Simulation summary

r2SCAN meta-GGA predicts that cubic Y12Fe6In (Im-3) has an electric field gradient (EFG) Vzz at yttrium nuclei of -5.80 ×10²¹ V/m², an yttrium electric field gradient (EFG) asymmetry parameter of 0.02, an electric field gradient (EFG) Vzz at iron nuclei of -5.39 ×10²¹ V/m², an iron electric field gradient (EFG) asymmetry parameter of 0.32 and an electric field gradient (EFG) Vzz at indium nuclei of 0.00 ×10²¹ V/m².

r2SCAN+rVV10 predicts that orthorhombic Ba3GeS5 (Pnma) (T/K = 300) has an intragrain lattice thermal conductivity along a for a grain size of 100 nm of 0.64 W m⁻¹ K⁻¹, a κL ∥ b (within one 100 nm grain) of 0.75 W m⁻¹ K⁻¹ and an intragrain lattice thermal conductivity along c for a grain size of 100 nm of 0.75 W m⁻¹ K⁻¹.

HSE06 + SOC gives electrons in tetragonal Ru2Si3 (P-4c2) a peak relaxation-time-normalized power factor at 300 K with S at least 100 μV K⁻¹ in absolute value of 6.4 ×10¹⁰ W/(m K² s).

r2SCAN+rVV10 with HSE06 band edges gives Li-site Eu in hexagonal LiBaAs (P-6m2) (remark: further charges may be stable) a transition level ε(+1/0) measured from the VBM of 0.68 eV and a transition level ε(+1/0) measured down from the CBM of 0.54 eV.

PBEsol+DMFT gives trigonal V2Pt3S4Se6 (P3m1) (+1.5% equibiaxial strain in (0001), other strain components zero) a largest long-lived d-shell local moment in the paramagnetic state of 1.493 μB, a largest equal-time local magnetic moment of any d shell of 2.134 μB and a mass enhancement m*/m of 2.371.

r2SCAN meta-GGA predicts that hexagonal TiIrAl (P-62m) has a second-order elastic constant C11 of 337 GPa, a second-order elastic constant C12 of 178 GPa, a second-order elastic constant C13 of 111 GPa, a second-order elastic constant C33 of 298 GPa and a second-order elastic constant C44 of 94.7 GPa.

r2SCAN meta-GGA gives orthorhombic LaNi2Ga3 (Cmcm) a wavelength of the reflectance dip of 390 nm and a reflectance R(λ_dip) of 42 %.

r2SCAN meta-GGA predicts that tetragonal CrRh4 (I4/m) (biaxially strained by -2% in the (001) plane) has a V/N of 13 Å3/atom.

MS-PBEl gives CuAl2-type Ta2Ni (I4/mcm) a heat of formation of -0.2 eV per atom.

r2SCAN meta-GGA gives ZnTiAs2O6 (Cm) an electron effective mass along a direction 21° from [101] of 1.8 m0, an electron effective mass along a direction 7° from [10−1] of 3.9 m0 and an effective mass of electrons along the crystallographic b axis of 7.5 m0.

r2SCAN+rVV10 with HSE06 band edges gives interstitial H in Te2SO7 (Pmn21) (in the growth that favours it most) (remark: The perfect crystal gains by a distortion that a defect or a carrier set off in another calculation, so it is probably unstable at 0 K, and these numbers are for the undistorted form) a ΔHf (EF = E_VBM + Eg/2) of 0.72 eV.

r2SCAN+rVV10 predicts that Cs5As3O10 (C2) has a calculated bandgap of 4.1 eV.

HSE06 hybrid DFT predicts that orthorhombic Rb2BiWO4(PO4) (Ibca) has a calculated direct gap Eg^dir of 5.47 eV, a calculated band-gap energy (incl. SOC) of 4.69 eV and a calculated min. direct gap (incl. SOC) of 4.79 eV.

r2SCAN+rVV10 gives tetragonal Ca2AgBi (P4/mmm) an electric field gradient (EFG) Vzz at calcium nuclei of -0.39 ×10²¹ V/m², a calcium electric field gradient (EFG) asymmetry parameter of 0.29, a magnitude of the Ca quadrupole coupling constant of 0.388 MHz, a highest pure quadrupole resonance frequency of calcium of 0.082 MHz, an electric field gradient (EFG) Vzz at silver nuclei of -5.18 ×10²¹ V/m² and a silver electric field gradient (EFG) asymmetry parameter of 0.00.

r2SCAN+rVV10 with HSE06 band edges gives a film of hexagonal SrAgP (10-12) on orthorhombic LaYO3 (100) a valence band offset ΔEv (positive if lower in the substrate) of 3.27 eV and a conduction band offset ΔEc (positive if lower in the substrate) of -2.14 eV.

r2SCAN meta-GGA predicts that cubic GeTe2 (Pa-3) (using the PbTe2 cell parameters) has a bulk modulus K of 12 GPa.